First-principles data

compound & space group & functional & E above hull [meV atom⁻¹] & cohesion energy [eV/atom] & D_calc [g/cm3] \\
\hline
CuNbO3 & P21/c & r2SCAN meta-GGA & 73 & 5.87 & 6.14 \\